Computed values

With r²SCANh, we obtain for C15 ZrCo₂ a total spin moment of 2.05 μB per formula unit.
With r²SCAN+rVV10, we obtain for Li2CdZnSb2 (P-4m2) a magnetic moment of 0.00 μB/formula unit.
Calculations on Pb3 Rh8 Sc6 (P4/mmm) with r2SCAN meta-GGA yield a net magnetic moment of 0.00 μB/formula unit.
With r²SCAN+rVV10, we obtain for P1 Te2 V2 (R3̄m) (remark: the magnetic order is undecided) a net moment per formula unit of 0.00 μB.
With DFT (PBEsol), we obtain for Cr1 Fe3 Ta2 (R3̄m) (remark: other calculations of this phase find no net moment) a magnetic moment per formula unit of 1.31 μB.
With vdW-DF3-opt2, we obtain for Pd1 S35 W18 (P3m1) a total magnetic moment of 0.00 μB per formula unit.
With HSE06 hybrid DFT, we obtain for Ag1 Co3 Ni2 (P6̄m2) (remark: another spin order may be lower) a total spin moment per formula unit of 7.30 μB.
With r2SCAN meta-GGA, we obtain for orthorhombic LaInO₃ (Pnma) a total spin moment of 0.00 μB/formula unit.